{"compound": "In2Au2AgMg5", "space_group": "P4/mbm, no. 127", "method": "r²SCAN", "unit cell volume [Å³]": 418.0, "number of atoms in the cell": 20, "volume per atom [Å³]": 20.90}
{"compound": "ScAg2In", "space_group": "Fm-3m", "method": "r²SCAN", "conventional cell volume [Å³]": 306.2, "number of formula units Z": 4, "volume per atom [Å³]": 19.14}
{"compound": "Fe3Ni2", "space_group": "Immm, no. 71", "method": "PBE", "unit cell volume [Å³]": 114.3, "number of atoms in the cell": 10}
{"compound": "Ba2TiSnO6", "space_group": "Fm-3m", "method": "rigid-ion Morse (force field)", "cell volume V (40 atoms) [Å³]": 536.0}
{"compound": "InB2P2Sb", "space_group": "P3m1, no. 156", "method": "vdW-DF3-opt1", "unit cell volume [Å³]": 109.2, "number of formula units Z": 1}
{"compound": "Pd2InAl", "space_group": "Fm-3m", "method": "PBEsol", "cell volume [Å³]": 250.8, "number of formula units Z": 4}
{"compound": "WCu3Al2", "space_group": "P63/mmc", "method": "EAM (force field)", "remark": "doubtful: it relaxed to a cell whose proportions differ from the given one's by over 8%", "unit-cell volume [Å³]": 172.5, "number of atoms in the cell": 12}
{"compound": "Au2RhHf", "space_group": "P4/nmm, no. 129", "method": "r²SCAN", "cell volume V [Å³]": 136.4, "number of atoms in the cell": 8, "volume per atom [Å³]": 17.05}
{"compound": "HgZn2SSe2", "space_group": "I-4m2, no. 119", "method": "PET-OMat-S (machine-learned potential)", "cell volume [Å³]": 295.1, "number of formula units Z": 2}
{"compound": "Ga2Al3Sb2As3", "space_group": "Cm, no. 8", "method": "r²SCAN", "cell volume [Å³]": 503.7, "number of formula units Z": 2}
{"compound": "SrBa3O8", "space_group": "Fmmm, no. 69", "method": "PBEsol", "unit cell volume [Å³]": 815.4, "number of atoms in the cell": 48}
{"compound": "AlKPH", "space_group": "P6_3mc, no. 186", "method": "WC", "unit cell volume [Å³]": 159.9, "number of atoms in the cell": 8}
{"compound": "lanthanum tantalate", "space_group": "Pmn2_1, no. 31", "method": "r²SCAN", "unit cell volume [Å³]": 291.9, "number of formula units Z": 2}
{"compound": "SiGe15", "space_group": "P3m1, no. 156", "method": "PET-OMat-S (machine-learned potential)", "unit-cell volume (16 atoms) [Å³]": 379.0, "volume per atom [Å³]": 23.68}
{"compound": "PtRu3", "space_group": "Imm2, no. 44", "method": "PBEsol", "cell volume [Å³]": 109.8, "number of atoms in the cell": 8}
{"compound": "Pt3CuO4", "space_group": "Cmmm, no. 65", "method": "r²SCAN", "conventional cell volume [Å³]": 197.8, "number of atoms in the cell": 16}